DFT results

[HISS] triclinic MnFeAu₄Ag₁₂ (space group P-1) (remark: another spin order may be lower): total magnetic moment per formula unit = 8.34 μB